Calculations on Ga and Se on each other's sites in δ-GaSe (space group P63mc) (charge: 0) with r²SCAN+rVV10 yield a formation energy of a close antisite pair of 3.86 eV.
Calculations on O and Pb on each other's sites in β-lead monoxide (charge: 0) with r²SCAN+rVV10 (remark: ends as another defect, in which an exchanged atom lies far from the site that it was given) yield a formation energy of a close antisite pair of 8.08 eV.
Calculations on As and Te on each other's sites in Sc5As4Te (space group Immm, No. 71) (charge: 0) with r2SCAN meta-GGA yield a formation energy of a close antisite pair of -0.29 eV.
With r2SCAN meta-GGA, we obtain for Li and Ta on each other's sites in LiTaO3 (space group P-1) (charge: 0) a formation energy of a close antisite pair of 2.25 eV.